Calculated properties

Formula & Space group & Method & Remark & Result \\
\hline
Ta$_{3}$W$_{2}$Mo & P3m1, no. 156 & r2SCAN meta-GGA & - & conventional cell volume (6 atoms) 100.5 Å³ \\
CrP$_{4}$ (chromium tetraphosphide) & C2/c, no. 15 & MACE-MPA-0 (machine-learned potential) & - & conventional cell volume 292.8 Å³; number of formula units Z 4; volume per atom 14.64 Å³ \\
Li$_{3}$Cu(SO$_{4}$)$_{2}$·2H$_{2}$O & P1, no. 1 & r2SCAN meta-GGA & - & conventional cell volume (20 atoms) 209.6 Å³ \\
Zn5S2Se3 & Imm2 & PET-MAD-S 1.6 (machine-learned potential) & - & conventional cell volume 428.6 Å³; number of formula units Z 2; volume per atom 21.43 Å³ \\
VGaF$_{6}$ & R-3, no. 148 & DFT-LDA & doubtful: it relaxed to a cell whose proportions differ from the given one's by over 8% & conventional cell volume (hexagonal axes) 256.5 Å³; number of atoms in the cell 24 \\
La$_{4}$O$_{5}$Te & P-3m1, no. 164 & r2SCAN meta-GGA & - & conventional cell volume (10 atoms) 193.1 Å³; volume per atom 19.31 Å³ \\
WPt$_{2}$Ni & I4/mmm, no. 139 & OFR2 & - & conventional cell volume 111.5 Å³; number of formula units Z 2 \\
Fe$_{2}$Co$_{5}$Ge & Pbam, no. 55 & r2SCAN meta-GGA & - & conventional cell volume 182.1 Å³; number of atoms in the cell 16 \\